First-principles data

In experiments on KN3 (I4/mcm), the density is 2.038 g/cm³. Within r²SCAN, KN3 [R-3m] is found to have a density of 2.02 g/cm^3 and an atomisation energy per atom of 3.94 eV/atom.